DFT results

Compound & Symmetry & Case & Theory & Result \\
\hline
BaNb2O6 & P-3 & interstitial H & the study of a defect in DD-RSH-CAM (with r2SCAN's lattice and size correction) & depth of the defect donor level below the conduction band edge (DD-RSH-CAM functional) 1.74 eV; DD-RSH-CAM acceptor ionisation energy of the defect, measured from the valence band edge 5.44 eV; DD-RSH-CAM depth of the defect's deepest level from the nearer band edge 1.74 eV; H⁺ interstitial formation energy for EF at the top of the valence band (DD-RSH-CAM, chemical potential set by H₂ gas) -3.63 eV \\
wurtzite MgSe & P63mc & interstitial Zn & the study of a defect in DD-RSH-CAM (with r2SCAN+rVV10's lattice and size correction) & depth of the defect donor level below the conduction band edge (DD-RSH-CAM functional) 1.55 eV; DD-RSH-CAM depth of the defect's deepest level from the nearer band edge 2.06 eV \\